{"compound": "WO2", "space_group": "I41/amd", "method": "DFT-LDA", "E_f [eV per atom]": -2.26, "experiment": "WO2 (P21/c): formation enthalpy -589.5 kJ/mol, or -2.037 eV/atom (298.15 K)"}
{"compound": "LiBiZnF6", "space_group": "P-31c", "method": "DFT (r2SCAN)", "minimum lithium–fluorine bond distance d_min [Å]": 2.01, "minimum zinc–fluorine bond distance d_min [Å]": 2.02, "minimum bismuth–fluorine bond distance d_min [Å]": 2.29}
{"compound": "V2SnC MAX phase", "space_group": "P63/mmc", "method": "DFT (r2SCAN)", "remark": "metallic, and in good metals electrons carry most of the heat", "Wiedemann–Franz electronic thermal conductivity at room temperature [W/(m·K)]": 29, "bulk modulus divided by modulus of rigidity": 1.69, "longitudinal sound velocity [km s⁻¹]": 5.88, "transverse wave speed cT [km s⁻¹]": 3.38, "average acoustic velocity [km s⁻¹]": 3.76, "ΘD [K]": 469, "minimum lattice thermal conductivity [W/(m·K)]": 1.2}
{"compound": "cubic copper (111) on top of rhombohedral Bi2GeTe4 (0001)", "method": "r²SCAN+rVV10", "remark": "this method failed a lab check: work of separation", "work of separation [J/m^2]": 1.10}
{"compound": "SrCaPtAg", "space_group": "F-43m", "method": "DFT (r2SCAN)", "electronic density of states N(EF) with SO coupling [per eV per atom]": 0.56}
{"compound": "Co3Se8", "space_group": "R-3", "method": "DFT (r2SCAN)", "magnetic moment per atom [μB/atom]": 0.09}
{"compound": "HoFe4Al8", "space_group": "I4/mmm", "method": "DFT (r2SCAN)", "modulus of rigidity [GPa]": 90.0, "Young's modulus [GPa]": 216, "Poisson ratio": 0.20, "ρ_calc [g cm⁻³]": 5.31, "B [GPa]": 120, "AU": 0.27}
{"compound": "Al5C3N", "space_group": "P63mc", "method": "DFT (r2SCAN)", "bulk modulus divided by modulus of rigidity": 1.42, "longitudinal sound velocity [km s⁻¹]": 10.6, "transverse wave speed cT [km s⁻¹]": 6.39, "average acoustic velocity [km s⁻¹]": 7.07, "ΘD [K]": 939, "minimum lattice thermal conductivity [W/(m·K)]": 2.6}